| Compound | Symmetry | Theory | Remark | Magnetic moment [μB/formula unit] |
|---|---|---|---|---|
| W$_{2}$Fe$_{3}$Al$_{2}$ | R3m, no. 160 | DFT (r2SCAN) | - | 0.00 |
| TcRh$_{3}$ | P$\bar{3}$m1, no. 164 | DFT (r2SCAN) | - | 0.00 |
| PbBi$_{2}$MgO$_{8}$ | P2, no. 3 | DFT (r2SCAN) | - | 0.00 |
| Li$_{2}$CoSn$_{5}$ | C2, no. 5 | DFT (r2SCAN) | - | 0.00 |
| In3AlO6 | Pnma | DFT (r2SCAN) | - | 0.00 |
| CaPt2O4 | P42/mmc | r²SCAN+rVV10 | the magnetic order is undecided | 0.55 |
| K$_{2}$CrSe$_{2}$ | Immm, no. 71 | DFT (r2SCAN) | - | 0.00 |
| MgAl$_{2}$Te$_{2}$S$_{2}$ | P$\bar{3}$m1, no. 164 | r²SCAN+rVV10 | - | 0.00 |
| Cs5V2As4 | I222 | r²SCAN+rVV10 | the magnetic order is undecided | 3.00 |
| PmTaO$_{4}$ | P2$_{1}$/c, no. 14 | DFT (r2SCAN) | 4f moments left out | 0.00 |
| LiNiMnO$_{4}$ | Imma, no. 74 | PBE+U | - | 4.00 |
| Cs$_{2}$BiPuO$_{6}$ | Fm$\bar{3}$m, no. 225 | r²SCAN+U | - | 0.00 |
| Na$_{2}$PuCl$_{6}$ | C2/m, no. 12 | DFT (PBEsol) | another spin order may be lower | 4.00 |
| Ni$_{2}$InOF$_{5}$ | I4$_{1}$md, no. 109 | r²SCAN+U | - | 0.00 |
| Rb$_{2}$Co$_{4}$O$_{7}$ | C2, no. 5 | r²SCAN+U | - | 0.00 |
| CsCrFe$_{4}$O$_{7}$ | Cmc2$_{1}$, no. 36 | PBE+U | another spin order may be lower | 3.00 |
| Y$_{2}$Te$_{3}$ (yttrium(III) telluride) | Ia$\bar{3}$, no. 206 | r²SCAN+rVV10 | - | 0.00 |
| TaReS$_{3}$Se | P3m1, no. 156 | DFT (LDA) | - | 0.00 |
| Ni$_{3}$Ga | Pm$\bar{3}$m, no. 221 | DFT (PBE) | - | 0.78 |
| Ba$_{2}$(AsO$_{4}$)F | P2$_{1}$/c, no. 14 | DFT (r2SCAN) | - | 0.00 |
| Li2NpSi2 | I4/mmm | DFT (PBE) | - | 4.03 |
| Ni6RuPt5 | Pmmm | DFT (r2SCAN) | - | 9.35 |
| Hf$_{2}$VNbO$_{8}$ | Pmm2, no. 25 | DFT (PBEsol) | another spin order may be lower | 1.93 |
| Ba$_{7}$Bi$_{8}$O$_{24}$ | R32, no. 155 | r²SCAN+rVV10 | - | 0.00 |